Computed values

| Compound | Symmetry | Method | Result |
|---|---|---|---|
| PtRhRuMo | Pmmm | r²SCAN | unit cell volume 57.42 Å³; number of formula units Z 1 |
| SnSc3Sb2 | Cmcm | r²SCAN | unit cell volume (Z = 4) 598.8 Å³ |
| Hf5Cr2N3 | R-3m | PET-OMat-S (machine-learned potential) | unit cell volume (hexagonal axes, Z = 3) 442.0 Å³; volume per atom 14.73 Å³ |
| Mg2MnGa3 | Cmcm | r²SCAN | unit cell volume 406.8 Å³; number of formula units Z 4 |
| Sn2GeZnO4 | Pm | r²SCAN+rVV10 | unit cell volume 129.0 Å³; number of atoms in the cell 8 |
| Ba3YIn2O4 | P4/nmm | r²SCAN | unit cell volume (Z = 2) 453.6 Å³ |
| TiHfSr2O6 | I4/m | GGA-PBEsol | unit cell volume (20 atoms) 252.2 Å³ |
| Cu3SbTe3S | R3m | SevenNet-0 (machine-learned potential) | unit cell volume (hexagonal axes, Z = 3) 634.0 Å³ |
| Mn13O24P2 | I-4c2 | r²SCAN+U | unit cell volume 1668 Å³; number of formula units Z 4; volume per atom 10.69 Å³ |
| V3LiO8 | P21/m | vdW-DF-cx | unit cell volume (24 atoms) 270.2 Å³; volume per atom 11.26 Å³ |
| Ir3Y | P63/mmc | r²SCAN | unit cell volume 841.0 Å³; number of atoms in the cell 48; volume per atom 17.52 Å³ |
| TiZrLi4O6 | C2 | r²SCAN | unit cell volume 229.7 Å³; number of formula units Z 2 |